Computed values

formula & symmetry & theory & result \\
\hline
LaYCu2Ga2 intermetallic & P-3m1 & r2SCAN & cell volume (Z = 1) 124.1 Å³ \\
potassium scandium molybdenum oxide (K3ScMo3O12) & Pca21 & r2SCAN & cell volume 1393 Å³; number of atoms in the cell 76 \\
Y2InAl intermetallic & P4/mmm & r2SCAN & cell volume 99.84 Å³; number of formula units Z 1 \\
ordered ZnMnSe0.5Te1.5 & P3m1 & PBE & cell volume (8 atoms) 185.2 Å³ \\
Cd3MgSe4 & Cmmm & PET-OMat-S (machine-learned potential) & cell volume 369.9 Å³; number of formula units Z 2 \\
potassium trithiostannate & P-1 & r²SCAN+rVV10 & cell volume 350.3 Å³; number of atoms in the cell 12; volume per atom 29.19 Å³ \\
α-zinc molybdate & - & B3LYP & cell volume (Z = 6) 550.1 Å³; volume per atom 15.28 Å³ \\
Sc3Te3Se & I4132 & r²SCAN+rVV10 & cell volume (Z = 8) 1473 Å³; volume per atom 26.30 Å³ \\
B2 ZnY & Pm-3m & PET-OMAD-S (machine-learned potential) & cell volume 43.65 Å³; number of formula units Z 1; volume per atom 21.83 Å³ \\
Ag5SF4 & I4/m & SevenNet-0 (machine-learned potential) & cell volume (Z = 2) 322.4 Å³ \\
CdAsP & P4122 & r2SCAN & cell volume (Z = 4) 286.8 Å³ \\
KRb3Sr4BiAs3 & I4mm & r2SCAN & cell volume 995.7 Å³; number of formula units Z 2 \\